1. CoNiZnAl (space group F-43m, #216): r²SCAN interband ε2 at 0.5 eV 31, interband ε2 at 0.75 eV 19, interband ε2 at 1 eV 21, interband ε2 at 1.25 eV 27, interband ε2 at 1.5 eV 27, interband ε2 at 2 eV 18
2. CuAu6Al (space group I4/mmm): r²SCAN interband ε2 at 0.5 eV 139, interband ε2 at 0.75 eV 48, interband ε2 at 1 eV 28, interband ε2 at 1.25 eV 19, interband ε2 at 1.5 eV 11, interband ε2 at 2 eV 5.3
3. PrPtSb (space group P63mc): r²SCAN interband ε2 at 0.5 eV 24, interband ε2 at 0.75 eV 6.6, interband ε2 at 1 eV 6.5, interband ε2 at 1.25 eV 43, interband ε2 at 1.5 eV 28, interband ε2 at 2 eV 18
4. Zr6PdAl (space group I4/mmm, #139): r²SCAN interband ε2 at 3 eV 13, interband ε2 at 5 eV 10
5. ZnHf4N3 (space group P63/mmc, #194): r²SCAN interband ε2 at 0.5 eV 54, interband ε2 at 0.75 eV 55, interband ε2 at 1 eV 54, interband ε2 at 1.25 eV 42, interband ε2 at 1.5 eV 28, interband ε2 at 2 eV 18
6. SrCu4As3 (space group P4/mmm, #123): r²SCAN interband ε2 at 3 eV 11, interband ε2 at 5 eV 8.0
7. Ba3AuAl4 (space group Pmmn, #59): r²SCAN interband ε2 at 0.5 eV 30, interband ε2 at 0.75 eV 25, interband ε2 at 1 eV 26, interband ε2 at 1.25 eV 25, interband ε2 at 1.5 eV 20, interband ε2 at 2 eV 17
8. Sr2NiPdN (space group P4/mmm, #123): r²SCAN interband ε2 at 3 eV 8.0, interband ε2 at 5 eV 3.0
9. tetragonal GeP: r²SCAN interband ε2 at 0.5 eV 0.00, interband ε2 at 0.75 eV 0.00, interband ε2 at 1 eV 0.00, interband ε2 at 1.25 eV 0.33, interband ε2 at 1.5 eV 8.2, interband ε2 at 2 eV 12
10. AgZr2S4 (space group Fd-3m, #227): r²SCAN interband ε2 at 3 eV 9.4, interband ε2 at 5 eV 6.6
11. Pd7GeAs2 (space group I4/mmm): r²SCAN interband ε2 at 3 eV 11, interband ε2 at 5 eV 6.2
12. MgAg6Zn8 (space group R-3, #148): r²SCAN interband ε2 at 0.5 eV 97, interband ε2 at 0.75 eV 74, interband ε2 at 1 eV 67, interband ε2 at 1.25 eV 47, interband ε2 at 1.5 eV 31, interband ε2 at 2 eV 15
13. Ca2InSbAs (space group P21/m, #11): r2SCAN+rVV10 interband ε2 at 0.5 eV 19, interband ε2 at 0.75 eV 17, interband ε2 at 1 eV 17, interband ε2 at 1.25 eV 13, interband ε2 at 1.5 eV 10, interband ε2 at 2 eV 7.0
14. FeB-type ZrGe: r²SCAN interband ε2 at 3 eV 14, interband ε2 at 5 eV 12
15. Ba2NiSi3 (space group P-62m, #189): r²SCAN interband ε2 at 3 eV 11, interband ε2 at 5 eV 7.9
16. Pd7ZnBi2As2 (space group C2/m, #12): r²SCAN interband ε2 at 3 eV 11, interband ε2 at 5 eV 5.1